Calculated properties

compound & space group & theory & remark & total spin moment [μB/formula unit] \\
\hline
Fe$_{6}$Pd$_{5}$Rh & Immm, No. 71 & r2SCAN & - & 21.6 \\
CsNiBr3 & P63/mmc & HSE06 & other calculations of this phase find no net moment & 2.0 \\
In2AlBi3 & I-4m2, No. 119 & r2SCAN+rVV10 & - & 0.00 \\
PdGa2S4 & P42/mnm & r2SCAN+rVV10 & - & 0.00 \\
perovskite CaH$_{3}$Rb & - & r2SCAN & - & 0.00 \\
CoFeN$_{2}$ & P$\bar{4}$m2, No. 115 & r2SCAN & - & 1.02 \\
Br$_{2}$La$_{2}$Sb & R$\bar{3}$m, No. 166 & r2SCAN+rVV10 & - & 0.00 \\
AlLa$_{3}$Mg$_{3}$Ni$_{2}$ & P$\bar{6}$2m, No. 189 & PBEsol & - & 0.00 \\
Ba$_{5}$Bi$_{3}$ & P6$_{3}$/mcm, No. 193 & r2SCAN & the magnetic order is undecided & 1.00 \\
AgCl$_{6}$Fr$_{2}$Mo & Fm$\bar{3}$m, No. 225 & PBEsol+SOC & other calculations of this phase find no net moment & 2.99 \\
Fe$_{6}$PdPt & P4/mmm, No. 123 & PBEsol & another spin order may be lower & 16.46 \\
AlNdO$_{3}$ perovskite & R$\bar{3}$c, No. 167 & HSE06 & 4f moments left out & 0.00 \\